| Compound | Symmetry | Theory | Result |
|---|---|---|---|
| MgCu4ZnGa2 | P4/mmm | DFT (r2SCAN) | zz component of the Mg electric-field-gradient tensor in its principal axis system -0.24 ×10²¹ V/m²; η_Q(Mg) 0.00; magnitude of C_Q(Mg) 1.16 MHz; highest NQR transition frequency for Mg 0.349 MHz; zz component of the Cu electric-field-gradient tensor in its principal axis system -0.07 ×10²¹ V/m²; η_Q(Cu) 0.56 |
| VAgGa | P4/nmm | DFT (r2SCAN) | zz component of the V electric-field-gradient tensor in its principal axis system 3.27 ×10²¹ V/m²; η_Q(V) 0.00; magnitude of C_Q(V) 4.12 MHz; highest NQR transition frequency for V 0.882 MHz; zz component of the Ag electric-field-gradient tensor in its principal axis system -4.07 ×10²¹ V/m²; η_Q(Ag) 0.00 |
| sodium protactinium telluride Na₂Pa₂Te₅ | Cmce | r²SCAN+rVV10 | zz component of the Na electric-field-gradient tensor in its principal axis system -0.47 ×10²¹ V/m²; η_Q(Na) 0.82; magnitude of C_Q(Na) 1.19 MHz; highest NQR transition frequency for Na 0.660 MHz |
| thallium magnesium cobalt fluoride Tl₂MgCoF₆ | Fm3̄m | r²SCAN+U | zz component of the Tl electric-field-gradient tensor in its principal axis system 0.00 ×10²¹ V/m²; zz component of the Mg electric-field-gradient tensor in its principal axis system -0.043 ×10²¹ V/m²; η_Q(Mg) 0.05; magnitude of C_Q(Mg) 0.209 MHz; highest NQR transition frequency for Mg 0.063 MHz; zz component of the Co electric-field-gradient tensor in its principal axis system 8.92 ×10²¹ V/m² |
| sodium tin chloride Na₃Sn₄Cl₁₂ | Im3̄ | r²SCAN+rVV10 | zz component of the Na electric-field-gradient tensor in its principal axis system 1.57 ×10²¹ V/m²; η_Q(Na) 0.01; magnitude of C_Q(Na) 3.95 MHz; highest NQR transition frequency for Na 1.97 MHz; zz component of the Sn electric-field-gradient tensor in its principal axis system 1.79 ×10²¹ V/m²; η_Q(Sn) 0.00 |
| SrBe₂AsP | I4mm | DFT (r2SCAN) | zz component of the Sr electric-field-gradient tensor in its principal axis system -1.38 ×10²¹ V/m²; η_Q(Sr) 0.00; magnitude of C_Q(Sr) 10.2 MHz; highest NQR transition frequency for Sr 1.69 MHz; zz component of the Be electric-field-gradient tensor in its principal axis system -0.024 ×10²¹ V/m²; η_Q(Be) 0.22 |
| C₂H₈Cl₆CuNZr | P2₁/c | r²SCAN+rVV10 | zz component of the N electric-field-gradient tensor in its principal axis system 1.34 ×10²¹ V/m²; η_Q(N) 0.95; magnitude of C_Q(N) 0.662 MHz; highest NQR transition frequency for N 0.654 MHz; zz component of the Cu electric-field-gradient tensor in its principal axis system -2.02 ×10²¹ V/m²; η_Q(Cu) 0.77 |
| magnesium zinc nickel oxide Mg₃₀ZnNiO₃₂ | P4/mmm | r²SCAN+U | zz component of the Zn electric-field-gradient tensor in its principal axis system -0.044 ×10²¹ V/m²; η_Q(Zn) 0.00; magnitude of C_Q(Zn) 0.129 MHz; highest NQR transition frequency for Zn 0.039 MHz; zz component of the Ni electric-field-gradient tensor in its principal axis system 0.104 ×10²¹ V/m²; η_Q(Ni) 0.00 |
| AuSbSe | C2/c | r²SCAN+rVV10 | zz component of the Sb electric-field-gradient tensor in its principal axis system 19.2 ×10²¹ V/m²; η_Q(Sb) 0.66; magnitude of C_Q(Sb) 253 MHz; highest NQR transition frequency for Sb 70.7 MHz; zz component of the Se electric-field-gradient tensor in its principal axis system 15.6 ×10²¹ V/m²; η_Q(Se) 0.91 |
| KZnAsSe₃ | P2₁/m | r²SCAN+rVV10 | zz component of the K electric-field-gradient tensor in its principal axis system -0.89 ×10²¹ V/m²; η_Q(K) 0.01; magnitude of C_Q(K) 1.29 MHz; highest NQR transition frequency for K 0.646 MHz; zz component of the Zn electric-field-gradient tensor in its principal axis system 1.17 ×10²¹ V/m²; η_Q(Zn) 0.59 |
| lithium manganese chloride LiMn₅Cl₁₂ | C2/m | r²SCAN+U+rVV10 | zz component of the Li electric-field-gradient tensor in its principal axis system 0.035 ×10²¹ V/m²; η_Q(Li) 0.28; magnitude of C_Q(Li) 0.033 MHz; highest NQR transition frequency for Li 0.017 MHz |
| Zr-Mn-In compound Zr₂Mn₂In | Cmmm | DFT (r2SCAN) | zz component of the Zr electric-field-gradient tensor in its principal axis system -3.01 ×10²¹ V/m²; η_Q(Zr) 0.32; magnitude of C_Q(Zr) 12.8 MHz; highest NQR transition frequency for Zr 3.76 MHz; zz component of the Mn electric-field-gradient tensor in its principal axis system 3.52 ×10²¹ V/m²; η_Q(Mn) 0.91 |
| LN-type zinc metatitanate | - | DFT (r2SCAN) | zz component of the Zn electric-field-gradient tensor in its principal axis system 3.77 ×10²¹ V/m²; η_Q(Zn) 0.00; magnitude of C_Q(Zn) 11.1 MHz; highest NQR transition frequency for Zn 3.33 MHz; zz component of the Ti electric-field-gradient tensor in its principal axis system 1.82 ×10²¹ V/m²; η_Q(Ti) 0.00 |
| C₆H₁₈N₈O₆S₂ | P1̄ | r²SCAN+rVV10 | zz component of the S electric-field-gradient tensor in its principal axis system 21.3 ×10²¹ V/m²; η_Q(S) 0.68; magnitude of C_Q(S) 35.7 MHz; highest NQR transition frequency for S 19.2 MHz |
| yttrium gold antimonide YAu₂Sb | R3m | DFT (r2SCAN) | zz component of the Y electric-field-gradient tensor in its principal axis system -0.96 ×10²¹ V/m²; η_Q(Y) 0.00; zz component of the Sb electric-field-gradient tensor in its principal axis system -22.8 ×10²¹ V/m²; η_Q(Sb) 0.00; magnitude of C_Q(Sb) 300 MHz; highest NQR transition frequency for Sb 89.9 MHz |
| Sc₅SiSe₄ | I4/m | DFT (r2SCAN) | zz component of the Si electric-field-gradient tensor in its principal axis system 1.62 ×10²¹ V/m²; η_Q(Si) 0.00; zz component of the Se electric-field-gradient tensor in its principal axis system 1.94 ×10²¹ V/m²; η_Q(Se) 0.30 |